compound, symmetry, system, method, remark, result
tetragonal BaCu₂As₂, P4/mmm, -, PET-MAD-S 1.6 (machine-learned potential), -, lowest optical-branch frequency at the BZ center (negative for an imaginary mode) 87.04 cm^-1
AgMgGaTe3, Cm, -, r2SCAN+rVV10, -, 44 component of the elastic stiffness tensor in Voigt notation 17.5 GPa; 55 component of the elastic stiffness tensor in Voigt notation 16.3 GPa; 66 component of the elastic stiffness tensor in Voigt notation 9.2 GPa; 15 component of the elastic stiffness tensor in Voigt notation -2.6 GPa; 25 component of the elastic stiffness tensor in Voigt notation -5.0 GPa; 35 component of the elastic stiffness tensor in Voigt notation 5.5 GPa
monoclinic YAu₆In, C2/m, -, DFT (r2SCAN), -, resistivity–mean free path product along the worst axis 20.6 ×10⁻¹⁶ Ω m²
monoclinic Li₈TeSe₃O₁₆, P2, -, hybrid DFT (HSE06), -, strong-absorption onset (α = 10 μm⁻¹) 5.050 eV; reflectance (589 nm) 8.027 %; n(589 nm) 1.791; extinction coefficient k at 589 nm 0.000; n(193 nm) 1.863; extinction coefficient k at 193 nm 0.362
Rb2NiBi2, Cmcm, -, mBEEF, -, net spin moment 0.01 μ_B/atom
cubic BN, F-43m, C_N-Mg_B pair, hybrid DFT (HSE06), -, donor level (+/0) above Ev 0.04 eV; donor level (+/0) below Ec 5.75 eV; acceptor level (0/-) above Ev 1.64 eV; acceptor level (0/-) below Ec 4.16 eV; double acceptor level (-/2-) above Ev 4.09 eV; double acceptor level (-/2-) below Ec 1.70 eV
orthorhombic V₂O₅, Pnma, -, r2SCANh, -, net spin moment 0.00 μ_B/atom
CsNa2P, R3m, -, PBE0, -, computed bandgap energy 1.15 eV
tetragonal K₂SrSnSe₄, I-42m, -, r2SCAN+rVV10, -, computed bandgap energy 2.23 eV
monoclinic Ca₂B₂O₅(10-4) slab, P2₁/c, "terminated by O over 2 O, from the bulk band edges", DFT (r2SCAN), -, surface electron affinity 0.81 eV
Sc2HfB6, P6/mmm, -, DFT (r2SCAN), -, hyperbolic bandwidth 0.00 eV; ⟨ε2^inter⟩ (800–2500 nm) 8.5
perovskite CaZrS₃, Pnma, Ni_Zr defect, r2SCAN with HSE06 band edges, further charges may be stable, number of singly occupied orbitals in the 0 charge state 0.00; number of singly occupied orbitals in the -1 charge state 1; number of singly occupied orbitals in the -2 charge state 2
rhombohedral La₂Pd₆B, R-3m, -, DFT (r2SCAN), -, lanthanum electric field gradient (Vzz) -4.02 ×10²¹ V/m²; asymmetry parameter η of the La EFG tensor 0.00; magnitude of the La quadrupole coupling constant 20.0 MHz; highest zero-field quadrupole resonance frequency of the La nuclei 4.29 MHz; palladium electric field gradient (Vzz) -10.8 ×10²¹ V/m²; asymmetry parameter η of the Pd EFG tensor 0.63
tetragonal AgCuZnSnSe₄, I-4, hole transport, HSE06 + SOC, -, Seebeck coefficient at 600 K and a carrier concentration of 1e+18 cm⁻³ 611 uV/K; Seebeck coefficient at 600 K and a carrier concentration of 1e+19 cm⁻³ 415 uV/K; Seebeck coefficient at 600 K and a carrier concentration of 1e+20 cm⁻³ 233 uV/K; Seebeck coefficient at 600 K and a carrier concentration of 1e+21 cm⁻³ 104 uV/K
orthorhombic Mn₂HfTaO₈, Cmmm, -, r2SCAN+U, -, mean atomic volume 11.0 A^3/atom
SnP3, R-3m, -, DFT (r2SCAN), -, electron-phonon coupling strength 0.36; proportion of the total e-ph coupling strength λ carried by the three lowest-lying branches 22 %; superconducting Tc 0.12 K; anisotropic superconducting transition temperature 0.18 K; Tc (McMillan) 0.14 K; superconducting transition temperature from the Allen–Dynes formula 0.15 K
hexagonal Zr₂N₂S, P6₃/mmc, hole transport, r2SCAN + SOC, "The undoped crystal's own electrons and holes change the coefficient by 10 μV/K or more up to 10¹⁸ per cm³ at 900 K, and the second set's often at heavier doping and lower temperature too. Those values hang on the gap, and on giving electrons and holes the same relaxation time. r2SCAN usually makes a gap too narrow. HSE06 gives these bands a gap of 1.43 eV", Seebeck coefficient at 900 K and a carrier concentration of 1e+18 cm⁻³ 469 uV/K; Seebeck coefficient at 900 K and a carrier concentration of 1e+19 cm⁻³ 343 uV/K; Seebeck coefficient at 900 K and a carrier concentration of 1e+20 cm⁻³ 159 uV/K; Seebeck coefficient at 900 K and a carrier concentration of 1e+21 cm⁻³ 54 uV/K
Hf2ZrIrAu2Ga3, Amm2, -, DFT (r2SCAN), -, magnitude of the Zr quadrupole coupling constant 21.5 MHz; highest zero-field quadrupole resonance frequency of the Zr nuclei 6.26 MHz
P63mc PbI2(0001) [4H polytype] on C2/m As2Te3(001), -, -, r2SCAN+rVV10 with HSE06 band edges, -, ΔEv (PbI₂ relative to As₂Te₃) -1.70 eV; ΔEc (PbI₂ relative to As₂Te₃) -0.167 eV
monoclinic FeNbO4, P2/c, at 300 K, r2SCAN+U, -, cubic anharmonicity of the forces at classical thermal amplitudes as a percentage of the harmonic term 14; Γ_4ph as a percentage of Γ_total for heat-carrying phonons 4; 100 × κC/(κP + κC) 7
BaS2, I4/mcm, -, r2SCAN+rVV10, -, hole effective mass mh* in the (001) plane 0.45 m_0; mh* (∥ c) 3.1 m_0
Zr4TiSiSb2, I4/mcm, -, DFT (r2SCAN), -, density of states at the Fermi energy 0.68 per eV per atom
rhombohedral PbNp(PO₄)₂, R-3, -, hybrid DFT (HSE06), -, "computed smallest direct band-gap energy Eg,dir 4.02 eV"
FeAuBr3Cl, P1, -, hybrid DFT (HSE06), -, computed bandgap energy 2.02 eV
orthorhombic SrSc₂S₄, Cmcm, -, DFT (r2SCAN), -, strontium electric field gradient (Vzz) 4.90 ×10²¹ V/m²; asymmetry parameter η of the Sr EFG tensor 0.03; magnitude of the Sr quadrupole coupling constant 36.1 MHz; highest zero-field quadrupole resonance frequency of the Sr nuclei 6.02 MHz; scandium electric field gradient (Vzz) -2.72 ×10²¹ V/m²; asymmetry parameter η of the Sc EFG tensor 0.34
half-Heusler TiNiSn, -, -, r2SCAN + SOC, "The undoped crystal's own electrons and holes change the coefficient by 10 μV/K or more up to 10¹⁹ per cm³ at 600 K and up to 10²⁰ at 900 K, and the second set's often at heavier doping and lower temperature too. Those values, of which some even have their sign reversed, hang on the gap, and on giving electrons and holes the same relaxation time. HSE06 gives these bands a gap of 0.60 eV", Seebeck coefficient S of the undoped material at room temperature -215 uV/K; Seebeck coefficient S of the undoped material at 600 K -95 uV/K; Seebeck coefficient S of the undoped material at 900 K -58 uV/K
tetragonal SrRhGa, P4/nmm, -, DFT (r2SCAN), -, Sr 4d PDOS at EF (states/eV/Sr atom) 0.24; Rh 4d PDOS at EF (states/eV/Rh atom) 0.14; Ga 4s PDOS at EF (states/eV/Ga atom) 0.013; Ga 4p PDOS at EF (states/eV/Ga atom) 0.16
TiNbMoRh, P4mm, -, DFT (r2SCAN), -, ⟨q_Bader⟩(Ti) 1.29 e; ⟨q_Bader⟩(Nb) 0.85 e; ⟨q_Bader⟩(Mo) -0.80 e; ⟨q_Bader⟩(Rh) -1.34 e
monoclinic Pb₅SnBr₁₂, C2/m, -, r2SCAN+rVV10, -, hull distance 42 meV atom⁻¹; cohesive energy 3.02 eV per atom; crystallographic density Dx 5.59 g/cm3; formation energy per atom including spin-orbit coupling -0.895 eV per atom
BiSnCl5, P21/c, -, r2SCAN+rVV10, -, mean atomic volume 28.6 A^3/atom
Fe2CoGe, F-43m, "(100) surface, ending in FeCo over FeGe and, on the other side, ending in FeGe over FeCo", DFT (r2SCAN), -, average surface energy 2.11 J/m²; average isotropic surface stress (positive = tensile) 2.9 N/m
C11H9ClN2, P-1, -, r2SCAN+rVV10 shifted to the HSE06 gap, -, refractive index at 589 nm in a direction 16° from the a axis 1.62; principal refractive index at 589 nm (axis nearly normal to the ab plane) 1.98; refractive index at 589 nm for light polarized at 17° to b 2.20